PBEsol predicts that Sr2AgCuS2F2 (P-4m2) has a lowest zone-center optical phonon frequency (negative if imaginary) of -52.82 cm^-1, an energy at which optical absorption first reaches 10 per micrometre of 2.885 eV, a reflectance (589 nm) of 20.30 %, a refractive index n (λ = 589 nm) of 2.623, an extinction coefficient at 589 nm of 0.195 and a refractive index n (λ = 193 nm) of 1.927.

r²SCAN predicts that MgCdS2 (P-4m2) (biaxial ε∥ = -3.6%, (001) plane) has a volume of 23 Å³ per atom.

HSE06 predicts that RbHg2BSe4 (I222) has a calculated bandgap energy of 1.4 eV.

r²SCAN gives Sr5Pd4 (C2/m) a Pd 4d orbital occupancy per atom of 9.7 and a Pd 4d-band center vs. EF (occupied states) of -2.53 eV.

r²SCAN predicts that CaLa2O4 (Fd-3m) has a distance to the convex hull of 158 meV atom⁻¹, a cohesive energy of 6.44 eV atom⁻¹ and a density of 4.86 g/cm³.

r²SCAN predicts that BaRuRhP2 (I-4m2) has an interband part of Im ε(ω) at a photon energy of 3 eV of 11 and an interband part of Im ε(ω) at a photon energy of 5 eV of 7.7.

r2SCAN+rVV10 gives BaGa2I4 (C2/m) an E(VB) − E(VB−1) of 0.01 eV.

r²SCAN predicts that Zn2TiMoN4 (I4/mmm) has a volume of 10 Å³ per atom.

r²SCAN predicts that FePt4Pd (P4/mmm) (spins parallel) (remark: doubtful) has a volume of 15 Å³ per atom.

HISS predicts that Pd2AgSb (Fm-3m) has a K0 of 135 GPa.

TASK predicts that Li5CuO4 (C2/m) (biaxial ε∥ = -1.5%, (100) plane) has a calculated direct gap Eg,dir of 1.756 eV.

HSE06 gives Ag3TlZrS4 (P-43m) (biaxial ε∥ = +1%, (001) plane) a calculated bandgap energy of 2.8 eV.

r²SCAN predicts that Li2ThS3 (C2/m) has a volume of 21 Å³ per atom.

r²SCAN gives YAuSe2 (P-421m) an electron mass m* in the basal (ab) plane of 0.22 m0 and a conduction-band effective mass along c of 0.30 m0.

r²SCAN predicts that Ba2Rh3Ir2B4 (Fmmm) has a mean net atomic charge of Ba from Bader analysis of 1.25 e, a mean net atomic charge of Rh from Bader analysis of -0.32 e, a mean net atomic charge of Ir from Bader analysis of -0.64 e and a mean net atomic charge of B from Bader analysis of -0.06 e.

r2SCAN+rVV10 gives FeS6F2 (P-1) an elastic tensor component C45 of -2.9 GPa, an elastic tensor component C46 of -2.5 GPa and an elastic tensor component C56 of -1.1 GPa.